Simulation summary

formula  symmetry  functional  volume of the unit cell (24 atoms) [Å³]
Sr2Al3Ga5S14  P1  r2SCAN+rVV10  577.7